DFT results

At the strained cells' levels (r2SCAN, without spin-orbit coupling) level, HfSnTe3 (Fddd) (temperature: 600, bands: hse06, carriers: holes, doping: 19) shows a deformation potential E<sub>def</sub> of the valence band of 2.3 eV.

According to strained cells' levels (r2SCAN, without spin-orbit coupling), sulvanite-type Cu<sub>3</sub>TaS<sub>4</sub> has a deformation potential E<sub>def</sub> of the valence band of 0.5 eV.